DFT results

Within DFT-r2SCAN, Ca2Ag3Zn2 (C2/m, monoclinic) is found to have an energy above the convex hull of 27 meV per atom, a cohesive energy of 2.50 eV/atom, a D(E_F) of 0.40 per eV per atom, a bare linear specific-heat coefficient γ_b of 6.65 mJ/(mol K²) and a crystallographic density D_x of 6.04 g/cm³.